Simulation summary

PET-OMat-S (machine-learned potential) run on Pb2SiGe2 (R3m) finished: softest optical mode frequency at q = 0 (negative if unstable) = 14.14 cm^-1
PET-OMat-S+D3(BJ) (machine-learned potential) run on CsRbTe2 (Pmc21), +2% biaxial strain in the (001) plane finished: softest optical mode frequency at q = 0 (negative if unstable) = 25.18 cm^-1
DFT-r2SCAN run on Al2SSe2 (Cc), -2% biaxial strain in the (010) plane finished: softest optical mode frequency at q = 0 (negative if unstable) = 75.78 cm^-1, average high-frequency dielectric constant = 5.088, zero-frequency electronic refractive index (directional average) = 2.256
DFT-PBEsol run on Ca3Ta2O8 (R-3m) finished: softest optical mode frequency at q = 0 (negative if unstable) = -83.37 cm^-1, average high-frequency dielectric constant = 3.692, zero-frequency electronic refractive index (directional average) = 1.921, optical anisotropy Δn (ne − no) = 0.042
rev-vdW-DF2 run on SbNO (Cc), (001) in-plane biaxial strain of +1%, no out-of-plane cell relaxation (remark: doubtful: it relaxed to a cell whose proportions differ from the given one's by over 8%) finished: softest optical mode frequency at q = 0 (negative if unstable) = 139.5 cm^-1
DFT-r2SCAN run on LiTlZrF6 (P312), at the lattice parameters of LiTlTiF6 finished: softest optical mode frequency at q = 0 (negative if unstable) = 57.01 cm^-1
DFT-PBEsol run on Y3Au2CuAl3 (P-62m) finished: softest optical mode frequency at q = 0 (negative if unstable) = 84.15 cm^-1, ρab (phonon-limited, 300 K) = 45.40 μΩ-cm, c-axis electron-phonon resistivity at 300 K = 14.52 μΩ-cm, EPC constant λ = 0.265, electron mean free path (EMFP) at 300 K = 7.851 nm
DFT-r2SCAN run on Sr5MgS6 (C2/m), -1.2% uniaxial deformation along [010] finished: softest optical mode frequency at q = 0 (negative if unstable) = 93.71 cm^-1
DFT-PBEsol run on AgAlSiS4 (I-4), (001) in-plane biaxial strain of +1%, no out-of-plane cell relaxation finished: softest optical mode frequency at q = 0 (negative if unstable) = 64.51 cm^-1, average high-frequency dielectric constant = 5.651, zero-frequency electronic refractive index (directional average) = 2.377, optical anisotropy Δn (ne − no) = -0.005
r2SCAN+D3(BJ)-ATM run on Si2CN4 (Aea2), +0.75% shear strain between [001] and [100] finished: softest optical mode frequency at q = 0 (negative if unstable) = 95.98 cm^-1, average high-frequency dielectric constant = 3.348, zero-frequency electronic refractive index (directional average) = 1.830
DFT-HSE06 run on Ca2RhCuN (P4/mmm) finished: softest optical mode frequency at q = 0 (negative if unstable) = 46.50 cm^-1
DFT-r2SCAN run on β-silver aluminate, (001) in-plane biaxial strain of -3.6%, no out-of-plane cell relaxation finished: softest optical mode frequency at q = 0 (negative if unstable) = 54.00 cm^-1, average high-frequency dielectric constant = 3.933, zero-frequency electronic refractive index (directional average) = 1.983
DFT-r2SCAN run on Ca2SrBr6 (P-62m) finished: softest optical mode frequency at q = 0 (negative if unstable) = -75.90 cm^-1
DFT-PBEsol run on InAl3P3As (Amm2), P = 1 GPa finished: softest optical mode frequency at q = 0 (negative if unstable) = 51.35 cm^-1, isotropic average of the lattice thermal conductivity tensor at 300 K = 23.88 W/m·K, orientation-averaged phonon thermal conductivity at 300 K for isotopically pure material = 23.91 W/m·K
DFT (LDA) run on AgInGeSe4 (I-4), +1.5% uniaxial deformation along [001] finished: softest optical mode frequency at q = 0 (negative if unstable) = 52.43 cm^-1
WC run on TiPb2O6 (P-31m) finished: softest optical mode frequency at q = 0 (negative if unstable) = -29.36 cm^-1